DFT results

tetragonal Ca₂Mg₂GeSi (P4mm, No. 99) / HSE06 + SOC / intrinsic carrier density at 300 K 5.9e+15 cm^-3 / intrinsic carrier density at 600 K 1.5e+18 cm^-3 / intrinsic carrier density at 900 K 1.2e+19 cm^-3